Simulation summary

r²SCAN+rVV10 predicts that LaSmNI2Br (C2/m) has a unit cell volume (Z = 4) of 737.0 Å³.
Stillinger-Weber (force field) gives Hg2Zn5Se7 (I-4m2) a unit cell volume (Z = 2) of 678.2 Å³.
rev-vdW-DF2 gives Bi₃GaS₃Se₃ (Pm, no. 6) a unit cell volume of 267.9 Å³ and a number of atoms in the cell of 10.
PBE predicts that simple cubic Bi has a unit cell volume of 35.24 Å³ and a number of atoms in the cell of 1.
r²SCAN+rVV10 gives AcOI (P4/nmm, no. 129) a unit cell volume of 167.0 Å³ and a number of atoms in the cell of 6.
OFR2 predicts that intermetallic Ti₂Ni₃Pd₃ (C222, no. 21) has a unit cell volume of 209.3 Å³, a number of atoms in the cell of 16 and a volume per atom of 13.08 Å³.
PET-OMat-S (machine-learned potential) gives intermetallic NiAuCu₂ (R3m, no. 160) a unit cell volume (hexagonal axes, Z = 3) of 160.2 Å³.
r²SCAN gives sternbergite (AgFe₂S₃) (Cmce, no. 64) a unit cell volume of 988.3 Å³ and a number of formula units Z of 8.
r²SCAN gives Mg₃Mn₂SnBr₁₈ (magnesium manganese tin bromide) (P1̄, no. 2) a unit cell volume of 651.5 Å³ and a number of atoms in the cell of 24.
vdW-DF3-opt2 predicts that chalcopyrite AgInSe₂ has a unit cell volume (16 atoms) of 449.4 Å³ and a volume per atom of 28.09 Å³.
PET-OMat-S (machine-learned potential) gives BeAl₂Se₄ (beryllium aluminum selenide) (I4̄, no. 82) a unit cell volume (14 atoms) of 319.3 Å³.
PET-OMat-S (machine-learned potential) gives intermetallic Sc₃Rh₂ (P3̄m1, no. 164) a unit cell volume of 99.15 Å³ and a number of atoms in the cell of 5.
PET-OMat-S (machine-learned potential) gives MnFePd3Ni3 (Amm2) a unit cell volume (16 atoms) of 209.6 Å³.
r²SCAN+U gives MnVP2O7 (C2) a unit cell volume of 249.7 Å³ and a number of atoms in the cell of 22.
r²SCAN predicts that Rb₂ZnSnSe₄ (rubidium zinc tin selenide) (Fddd, no. 70) has a unit cell volume (64 atoms) of 2154 Å³.
PBEsol predicts that HfNb₂TiSi₈ (hafnium niobium titanium silicide) (Amm2, no. 38) has a unit cell volume (24 atoms) of 354.9 Å³.